HSE06 with spin-orbit coupling run on NbO4Ta in C2/m finished: E_inv (HSE06, negative for inverted bands) = 1.14 eV, HSE06+SOC band gap = 0.83 eV, HSE06 topological band gap = 0.00 eV